crystal & case & functional & Seebeck coefficient at 300 K and a carrier concentration of 1e+18 cm⁻³ [μV K⁻¹] & Seebeck coefficient at 300 K and a carrier concentration of 1e+19 cm⁻³ [μV K⁻¹] & Seebeck coefficient at 300 K and a carrier concentration of 1e+20 cm⁻³ [μV K⁻¹] & Seebeck coefficient at 300 K and a carrier concentration of 1e+21 cm⁻³ [μV K⁻¹] \\
\hline
zircon O4TbV & n-type conduction & HSE & -506 & -310 & -133 & -35 \\